Within r²SCAN+rVV10, Cs2PbO2 (P-1) is found to have a cell volume V of 552.3 Å³ and a number of atoms in the cell of 20. ZnNiSi2O6 (C2/c) was studied in r²SCAN+U, where its cell volume V (40 atoms) equals 430.8 Å³. Within B3LYP, C15 CaAl2 (Fd-3m) is found to have a cell volume V (24 atoms) of 524.4 Å³. LaGeNbSe$_5$ (P1) was studied in r²SCAN+rVV10, where its cell volume V (Z = 8) equals 1647 Å³. Within MACE-MPA-0 (machine-learned potential), RuAl$_5$ (P4/mmm) is found to have a cell volume V (6 atoms) of 94.12 Å³. Within r²SCAN+U, SrMnO3 (Pm-3m) is found to have a cell volume V of 54.80 Å³ and a number of formula units Z of 1. Within DFT-PBEsol, KFe$_2$As$_2$ (I4/mmm) is found to have a cell volume V of 187.9 Å³, a number of formula units Z of 2 and a volume per atom of 18.79 Å³. GeFe$_2$O$_4$ (Fd$\bar{3}$m) was studied in DFT-PBEsol, where its cell volume V (56 atoms) equals 580.6 Å³. half-Heusler ZrRhSb was studied in DFT-r2SCAN, where its cell volume V equals 249.6 Å³ and its number of atoms in the cell equals 12. Within PET-OMAD-S (machine-learned potential), L12 LaSn$_3$ is found to have a cell volume V of 106.4 Å³ and a number of formula units Z of 1. Within r²SCAN+D3(BJ)-ATM, MgSr2Al7 (P-4m2) is found to have a cell volume V of 225.1 Å³, a number of formula units Z of 1 and a volume per atom of 22.51 Å³. Hf$_2$Zr$_3$NbN$_6$ (P$\bar{6}$2m) was studied in DFT (LDA), where its cell volume V equals 134.8 Å³ and its number of atoms in the cell equals 12. Within DFT-r2SCAN, Mo$_3$N$_4$ (C2/m) is found to have a cell volume V of 856.8 Å³ and a number of formula units Z of 12. PdPt$_2$Te$_6$ (R$\bar{3}$) was studied in DFT (LDA), where its cell volume V (hexagonal axes, Z = 3) equals 641.7 Å³. Within DFT-HSE06, CaP$_4$ (P2$_1$/c) is found to have a cell volume V of 231.1 Å³ and a number of formula units Z of 2. Within DFT-HSE06, Hf$_2$CuH$_2$ (I4/mmm) (remark: doubtful: it relaxed to a cell whose proportions differ from the given one's by over 8%) is found to have a cell volume V of 120.7 Å³ and a number of formula units Z of 2.